First-principles data

1. Sr2NiIr3As4 (P-4m2): r²SCAN mean Bader basin volume (Sr) 17.0 Å³, mean Bader basin volume (Ni) 14.4 Å³, mean Bader basin volume (Ir) 21.9 Å³, mean Bader basin volume (As) 18.1 Å³
2. Ba2YCoO5 (P21/c): r²SCAN+U and HSE06 highest polar longitudinal frequency 708 cm-1
3. Ba2Zn5Ge (Cmcm): r²SCAN states at the Fermi level per eV per atom of its element (Ba 5d) 0.93, states at the Fermi level per eV per atom of its element (Zn 3d) 0.006, states at the Fermi level per eV per atom of its element (Ge 4s) 0.020, states at the Fermi level per eV per atom of its element (Ge 4p) 0.50
4. NbCrGe (P-62m): GGA-PBEsol net moment 0.00 μB/atom
5. Cs5As2Br2 (Cmce): r²SCAN+rVV10 electrons per atom (filled shells, Br 4p) 5.8, band centre from the valence band top (filled shells, Br 4p) -4.21 eV
6. Gd2Mo2O7 (I41/a): r²SCAN+U energy above hull 0.0 meV/atom, density 7.35 g/cm³
7. Ni7As2Te (I4/mmm): r²SCAN absorption of a small sphere in water (400 to 700 nm) 19 μm²/μm³, absorption of a small sphere in water (700 to 1350 nm) 6.6 μm²/μm³
8. Fe6CoNi2Si3 (Imm2): SevenNet-0 (machine-learned potential) energy of formation -0.35 eV/atom
9. Sr2Ir2Ga2B (C2/m): r²SCAN mean Bader basin volume (Sr) 19.1 Å³, mean Bader basin volume (Ir) 27.6 Å³, mean Bader basin volume (Ga) 21.1 Å³, mean Bader basin volume (B) 11.2 Å³
10. NaCdAlF6 (Pnma): r²SCAN electron mass (along b) 0.57 m_e, electron mass (along a) 0.73 m_e, electron mass (along c) 0.85 m_e
11. EuCu2Sb2 (P4/nmm): r²SCAN sizes of spin moments (with spin-orbit coupling, Eu) 6.82 μB
12. Ti4Ir2Zn3 (C2/m): r²SCAN mean interband ε2 from 800 to 2500 nm 36
13. CsCl-type VMn, nonmagnetic calculation: r²SCAN theoretical band gap 0.00 eV
14. Sc5GeBi4 (I4/m): r²SCAN+rVV10 mean Bader basin volume (Sc) 12.6 Å³, mean Bader basin volume (Ge) 34.5 Å³, mean Bader basin volume (Bi) 39.6 Å³
15. Ra2RuF8 (C2/m): HSE theoretical band gap 2.82 eV
16. C40 chromium disilicide (P6_222), P incorporated on the Si sublattice (P_{Si}), in the growth environment that most promotes this defect: r²SCAN with HSE06 band edges (remark: further charges may be stable) formation energy with Fermi level at valence band top (charge +1) 0.41 eV, formation energy with Fermi level at valence band top (charge 0) 1.79 eV
17. Zr2Ti4MoN7 (P-1), neutral N vacancy (V_{N}) (next to 1 Mo, 4 Ti and 1 Zr), 42-atom simulation cell, with respect to the elemental phases: r²SCAN (remark: doubtful: the cells may differ in a second way, such as a distortion that only some of them made, so their differences needn't come from the stated change) defect formation energy 2.60 eV
18. Rb2MnF8 (Pnma): r²SCAN+rVV10 (remark: the magnetic order is undecided) largest atomic moment 1.33 μB, magnetisation 0.07 T, lead of parallel spins over the best other order 0.0 meV per magnetic atom
19. BaSr2Ga3Sn3H3 (R3): rSCAN (remark: doubtful: it includes the strain energy of another functional's geometry) energy of formation -0.57 eV/atom
20. (H3O)BePO4 (Pna2_1): r²SCAN volume 8.7 Å³/atom
21. Mn2Co (Imma): r²SCAN bulk modulus 123 GPa
22. MgNiTi(PO4)3 (R3c): r²SCAN+U field gradient Vzz (Mg) -1.02 ×10²¹ V/m², field gradient's asymmetry (Mg) 0.00, quadrupole coupling size (Mg) 4.93 MHz, highest NQR line (Mg) 1.48 MHz, field gradient Vzz (Ni) 0.64 ×10²¹ V/m², field gradient's asymmetry (Ni) 0.00
23. Rb2AsP2 (Fmmm), neutral As antisite on the P site (As_{P}), 50-atom simulation cell, with respect to the elemental phases: MS-PBEl (remark: doubtful: it includes the strain energy of another functional's geometry) defect formation energy 0.10 eV
24. foordite (tin niobate), uniaxially strained by -3.6% along [100]: GGA-PBEsol static permittivity 60.8